The (0001) surface of In4Hf9N6 (P-3m1) (slab: large) was studied in the study of adsorption in BEEF-vdW (on RPBE's structures), where its spread of the adsorption energy of H over BEEF-vdW's ensemble equals 0.12 eV.